Computed values

rock-salt CaTe (space group Fm-3m), on the r2SCAN+rVV10 structure by G0W0@HSE06 -> computed minimum direct energy gap 4.43 eV
P3 Pt7 Sr2 Zn1 (space group I-4m2) by DFT (r2SCAN) -> mean atoms-in-molecules (AIM) charge on Sr 1.41 e, mean atoms-in-molecules (AIM) charge on Pt -0.46 e, mean atoms-in-molecules (AIM) charge on Zn 0.79 e, mean atoms-in-molecules (AIM) charge on P -0.14 e